We ran r²SCAN+rVV10 on I-42d CdSnAs2(110) on P41212 SiO2(100) and found that its closest atomic contact across the interface is 1.83 Å.
When C5N4 (R3c) is calculated with MACE-MPA-0+D3(BJ) (machine-learned potential), the lowest q = 0 optical phonon frequency ν_opt (minus sign if imaginary) is 54.35 cm^-1.
When MnCoNiF6 (P42nm) is calculated with r²SCAN+U shifted to the HSE06 gap, the zero-frequency electronic refractive index is 1.53, the electronic part of the relative permittivity (εel) is 2.34, the optical constant n at 589 nm is 1.54, the birefringence in the long-wavelength limit is 0.019, the double refraction for 589 nm light is 0.018 and the Abbe number is 62.
When Sr2AgAu6Si (C2/m) is calculated with r²SCAN, the atomic volume is 23.2 Å3/atom.
When Pa2MnPbO8 (Cmmm) is calculated with r²SCAN, the formation energy relative to the convex hull is 208 meV atom⁻¹, the E_coh per atom is 6.24 eV atom⁻¹, the mass density is 8.05 g/cc and the formation energy with SOC is -2.774 eV atom⁻¹.
When SnBaN2 (I-42d) is calculated with HSE, the directional harmonic mean hole mass ⟨1/mh*⟩⁻¹ is 1.290 m_e.
When SnCuTi2 (Pmmn) is calculated with r²SCAN, the magnetization M is 0.00 Bohr magnetons per atom.
When MgCu4Sb2 (P42/mnm) is calculated with r²SCAN, the magnesium electric field gradient (Vzz) is 1.48 ×10²¹ V/m², the Mg quadrupolar asymmetry parameter ηQ is 0.51, the abs(CQ) for Mg is 7.14 MHz, the maximum magnesium nuclear quadrupole resonance (NQR) frequency is 2.05 MHz, the copper electric field gradient (Vzz) is -1.45 ×10²¹ V/m² and the Cu quadrupolar asymmetry parameter ηQ is 0.61.
When B2 YAg(110) on a trigonal HfS2(0001) substrate is calculated with r²SCAN+rVV10, the closest atomic contact across the interface is 2.63 Å and the interface dipole Δ is -1.80 eV.
When In3Cu2Sb2 (C2/m) is calculated with PET-MAD-S 1.6 (machine-learned potential) (remark: without LO-TO splitting), the highest-frequency Γ mode without LO–TO splitting is 165 cm^-1.
When the (10-11) surface of YHf2N3 (P-3m1) (ending in Y over N and, on the other side, ending in N over Hf, N and Hf) is calculated with r²SCAN, the averaged surface energy E_surf is 1.96 J m-2 and the mean direction-averaged surface stress (tensile positive) is 1.4 N/m.
When BeK2Rb2As2 (R-3m) is calculated with r²SCAN+rVV10, the formation energy relative to the convex hull is 2 meV atom⁻¹, the E_coh per atom is 2.47 eV atom⁻¹ and the mass density is 2.70 g/cc.
We ran HSE on LuSrSb (I4/mmm) and found that its N(E) within ~0.2 eV of EF is 0.900 states/eV per atom, its Hill-averaged shear modulus GH is 27.18 GPa, its Hill-averaged Young's modulus is 67.70 GPa, its stiffness matrix element C11 is 78.84 GPa, its stiffness matrix element C12 is 32.46 GPa and its stiffness matrix element C13 is 20.43 GPa.
When SrLaAg2Ge2 (P-3m1) is calculated with GGA-PBEsol, the lowest q = 0 optical phonon frequency ν_opt (minus sign if imaginary) is 55.88 cm^-1.
We ran r²SCAN on BaCaSbF7 (P21/c) and found that its root mean square displacement (RMSD) of Sb along the crystallographic a axis at 298 K is 0.100 Å, its root mean square displacement (RMSD) of Sb along the crystallographic b axis at 298 K is 0.102 Å, its u_rms,∥c(Sb, 298 K) is 0.114 Å, its root mean square displacement (RMSD) of F along the crystallographic a axis at 298 K is 0.147 Å, its root mean square displacement (RMSD) of F along the crystallographic b axis at 298 K is 0.148 Å and its u_rms,∥c(F, 298 K) is 0.143 Å.
When interstitial Te in HgLiCsTe2 (I-4m2) (at the defect's most favorable μ limit) is calculated with r²SCAN+rVV10 with HSE06 band edges, the defect formation energy of the +4 charge state for EF at the valence band edge is 1.95 eV, the defect formation energy of the +3 charge state for EF at the valence band edge is 1.51 eV, the defect formation energy of the +2 charge state for EF at the valence band edge is 1.04 eV, the defect formation energy of the +1 charge state for EF at the valence band edge is 1.18 eV, the defect formation energy of the 0 charge state for EF at the valence band edge is 1.53 eV and the defect formation energy of the -1 charge state for EF at the valence band edge is 3.52 eV.